Computed values

r2SCAN+rVV10 run on Al4CdSb4S (R3m) finished: volume per atom = 28.4 Å^3/atom
r2SCAN+rVV10 run on Cd3Cs2SiAs4 (C222) finished: volume per atom = 28.4 Å^3/atom